Calculated properties

Within PBEsol, MgLa2FeSe3S3 (space group R3) is found to have a unit-cell volume (hexagonal axes, 30 atoms) of 634.3 Å³.
Within PBEsol, hafnium germanate (HfGeO4) (space group Cmmm, orthorhombic) is found to have a conventional cell volume of 131.1 Å³ and a number of formula units Z of 2.